Computed values

BaMg2Cu2 (space group I4/mmm) was studied in GGA-PBE, where its density equals 4.34 g/cm^3, its cohesive energy per atom equals 2.44 eV/atom and its total DOS at the Fermi energy equals 0.55 per eV per atom.

Within r²SCAN+rVV10, Sb2TeS2 (space group P21/c) is found to have a static εr of 20.

Within r²SCAN with independent particles and G0W0's gap, where absorption reaches 1 per μm, anatase TiO2 (space group I41/amd) (remark: by direct transitions alone, 0.34 eV above the indirect gap) is found to have a threshold energy hν for an absorption coefficient of 1 per micron of 4.07 eV.

Within HSE06, BaSrScNbO6 (space group R3) is found to have a calculated minimum vertical gap between the valence and conduction bands of 4.46 eV, a density of 5.65 g/cm^3 and a decomposition energy (negative if stable) of 12 meV/atom.